First-principles data

Q: What does r2SCAN meta-GGA give for triclinic GaPO2S2 in P1?
A: The CBM effective mass is 0.94 m_e.

Q: What does r2SCAN with HSE06 band edges give for the Gd5Si3–6H-SiC(000-1) interface (remark: this method failed its lab check; 4f levels left out)?
A: The n-SBH is 2.19 eV and the p-SBH is 0.72 eV.

Task: estimate the r2SCAN meta-GGA result for orthorhombic Ba3In4Ge4 in Immm.
Answer: Ba 5p electron count per atom (filled states) 5.9, band center ε_5p − E_F of occupied Ba states -14.08 eV, In 5s electron count per atom (filled states) 1.3, band center ε_5s − E_F of occupied In states -5.24 eV, In 5p electron count per atom (filled states) 2.0 and band center ε_5p − E_F of occupied In states -3.58 eV

Q: What does r2SCAN meta-GGA give for trigonal RaIr2O6 in P-31m?
A: The formation energy relative to the convex hull is 0.0 meV per atom, the E_coh is 5.02 eV per atom, the mass per unit volume is 8.33 g cm⁻³ and the formation energy per atom including spin-orbit coupling is -1.425 eV per atom.

Q: What does r2SCAN meta-GGA give for cubic Sc6CBi2 in Fm-3m?
A: The first-neighbor distance r(Sc–C) is 2.27 Å and the first-neighbor distance r(Sc–Bi) is 3.23 Å.

Task: estimate the r2SCAN meta-GGA result for Y2Ni3Ge in P63/mmc.
Answer: V_zz(Y) 0.31 ×10²¹ V/m², yttrium electric field gradient (EFG) asymmetry parameter 0.00, V_zz(Ni) 1.78 ×10²¹ V/m², nickel electric field gradient (EFG) asymmetry parameter 0.14, magnitude of the Ni quadrupole coupling constant 6.98 MHz and highest pure quadrupole resonance frequency of nickel 3.50 MHz

Task: estimate the r2SCAN shifted to the HSE06 gap result for monoclinic Li4TiOsO6 in C2.
Answer: index of refraction at 589 nm for light polarized 36° from the c-axis 2.15, index of refraction at 20° to the a-axis for a wavelength of 589 nm 2.44 and refractive index for 589 nm light polarised at an angle of 11° to the b-axis 2.65

Q: What does r2SCAN+rVV10 give for glassy 27.6Al2O3-36.8ZnO-31.6SiO2-3.9P2O5 (mol%) (remark: a learned potential made the glass)?
A: The mass density ρ_m is 3.422 g cm⁻³, the Young's modulus E is 99.310 GPa, the average number of nearest neighbors per cation is 4.295, the average distance between bonded atoms is 1.800 Å and the energy of formation is -2.712 eV per atom.

Q: What does HSE06 hybrid DFT give for the (100) surface of Al3PAs2 in C2 (17.8 Å film)?
A: The theoretical bandgap is 1.63 eV.

Q: What does r2SCAN meta-GGA give for tetragonal Y3Pd12Al in P4/mmm?
A: The mean atomic volume is 16.5 A^3/atom.

Task: estimate the BEEF-vdW result for orthorhombic V11Fe in Immm.
Answer: DOS within ~0.4 eV of E_F 1.388 states/eV per atom

Task: estimate the r2SCAN meta-GGA result for orthorhombic Y3Nb2Al9 in Immm.
Answer: Y 4d electron count per atom (filled states) 2.1, band center ε_4d − E_F of occupied Y states -1.97 eV, Nb 4d electron count per atom (filled states) 4.5, band center ε_4d − E_F of occupied Nb states -1.73 eV, Al 3p electron count per atom (filled states) 2.2 and band center ε_3p − E_F of occupied Al states -2.86 eV

Task: estimate the r2SCAN+rVV10 result for monoclinic TlPuBr5 in C2/c.
Answer: mean atomic volume 34.1 A^3/atom

Q: What does r2SCAN+rVV10 give for HfSb2 in P4/nmm?
A: The net spin moment is 0.00 Bohr magnetons per atom.

Q: What does r2SCAN meta-GGA give for tetragonal Ta4Ru in I4/m?
A: The plasma frequency is 5.13 eV, the root mean square (RMS) electron velocity on the Fermi surface is 5.50 ×10⁵ m/s, the ρ_0 × λ is 11.2 ×10⁻¹⁶ Ω m², the smallest intraband plasma frequency is 4.68 eV, the Drude plasma energy (maximum over directions) is 5.94 eV and the ρλ product along the best axis is 8.07 ×10⁻¹⁶ Ω m².

Task: estimate the GGA-PBEsol result for hexagonal AlB2N3 in P63mc.
Answer: softest optical mode frequency at q = 0 (negative if unstable) 119.9 cm⁻¹, average lattice thermal conductivity at 300 K 102.9 W/m-K, lattice thermal conductivity perpendicular to the c axis at 300 K 121.8 W/m-K, c-axis κ_lat at 300 K 64.92 W/m-K and mean κ_lat of the monoisotopic crystal at T = 300 K 109.1 W/m-K